## rhombohedral aluminum fluoride
r²SCAN results
temperature derivative of thermal pressure in the a direction at 300 K: 2.0 MPa/K
thermal pressure coefficient along the b axis at 300 K: 2.0 MPa/K
temperature derivative of thermal pressure in the c direction at 300 K: 2.2 MPa/K